Computed values

According to r2SCAN, substitutional Ge on the Ga site at the As-terminated Al(001)/GaAs(001) interface (sheet concentration of 1.56×10¹⁴ atoms/cm²) (remark: an idealized interface; this method failed its lab check on Si and Ge) has an energy at the Ga site in bulk GaAs relative to the main interface site of 0.61 eV, an energy at the Ga site in the sixth atomic layer of GaAs relative to the main interface site of 0.46 eV, an E(Ga site, 4th atomic layer of GaAs) − E(main interface site) of 0.27 eV and an energy change on moving the impurity from the main interface site to the Ga site in the second atomic layer of GaAs of 0.00 eV.
At the r2SCAN level, tetragonal Ba2 F2 O1 (space group P4_2/mcm) shows an energy separation between the two highest valence bands of 0.00 eV.
At the r²SCAN with HSE06 band edges level, K on Ba's site in BaAg2MgV2O8 (space group P-3) (in equilibrium with the phases into which the crystal would decompose) (remark: further charges may be stable) shows a charge-state 0 formation energy (EF at the VB maximum) of 1.03 eV and a charge-state -1 formation energy (EF at the VB maximum) of 1.92 eV.
According to r2SCAN, PrIr4B4 (space group P42/n) has an enthalpy of formation of -0.62 eV atom⁻¹.